amorphous HfAl2O5, Sb on Hf's site, mean over sites / hybrid DFT (HSE06) (remark: this method failed its lab check; a learned potential made the glass) / effective correlation energy U (charge 0) -0.63 eV
amorphous Hf18.18Si18.18O45.45N18.18, N_O defect, average over sites / hybrid DFT (HSE06) (remark: this method failed its lab check in oxides; a learned potential made the glass) / effective correlation energy U (charge 0) -0.22 eV
amorphous Al2O3, Zr on Al's site, mean over sites / hybrid DFT (HSE06) (remark: this method failed its lab check; a learned potential made the glass) / effective correlation energy U (charge 0) 0.52 eV
amorphous InGaZnO4, interstitial Pt, mean over sites / hybrid DFT (HSE06) (remark: this method failed its lab check; a learned potential made the glass) / effective correlation energy U (charge +2) 1.84 eV / effective correlation energy U (charge +1) -0.57 eV